First-principles data

crystal, symmetry, functional, remark, result
hexagonal Zr27PTe26, "P-6m2, #187", r²SCAN, -, magnetic moment 0.00 μB per formula unit
Fe3Rh, P4/nmm, r²SCAN, the magnetic order is undecided, net magnetic moment 9.37 μB per formula unit